r²SCAN gives the lanthanum molybdenum nitride LaMoN$_3$ [R3c, No. 161] a conventional cell volume (hexagonal axes, Z = 6) of 393.9 Å³ and a volume per atom of 13.13 Å³.
LDA predicts that cubic perovskite AlYO$_3$ has a conventional cell volume of 48.51 Å³ and a number of atoms in the cell of 5.
r²SCAN predicts that In$_2$Pb$_3$O$_5$Se [P4/mmm, No. 123] has a conventional cell volume (Z = 1) of 190.6 Å³.
PET-OMAD-S (machine-learned potential) predicts that Hg4SnGe3S4 [P3m1] (remark: doubtful: it relaxed to a cell whose proportions differ from the given one's by over 8%) has a conventional cell volume of 271.5 Å³ and a number of formula units Z of 1.
GGA-PBEsol gives the iridium silver zinc silicide IrAgZn$_4$Si$_2$ [P$\bar{6}$m2, No. 187] a conventional cell volume of 121.0 Å³ and a number of formula units Z of 1.
r²SCAN0+SOC predicts that Sc$_2$ZnGeN$_4$ [I$\bar{4}$, No. 82] has a conventional cell volume of 203.4 Å³ and a number of atoms in the cell of 16.
MACE-MPA-0 (machine-learned potential) gives the hafnium zirconium oxide HfZr$_3$O$_8$ [Pm, No. 6] a conventional cell volume of 148.1 Å³ and a number of formula units Z of 1.
PET-OMAD-S (machine-learned potential) predicts that ordered CdSe0.125S0.125Te0.75 [Cm] has a conventional cell volume (32 atoms) of 1029 Å³.
r²SCAN gives rock-salt CdS [Fm$\bar{3}$m, No. 225] a conventional cell volume of 162.2 Å³, a number of formula units Z of 4 and a volume per atom of 20.27 Å³.
r²SCAN predicts that Cu2HgGeTe4 [Ama2] has a conventional cell volume of 927.0 Å³ and a number of atoms in the cell of 32.
r²SCAN gives Gd3YIr6Ga2 [R3m] a conventional cell volume (hexagonal axes) of 647.4 Å³ and a number of atoms in the cell of 36.
GGA-PBEsol gives the yttrium nickel germanide Y$_2$NiGe$_2$ [C2/m, No. 12] a conventional cell volume of 383.8 Å³, a number of atoms in the cell of 20 and a volume per atom of 19.19 Å³.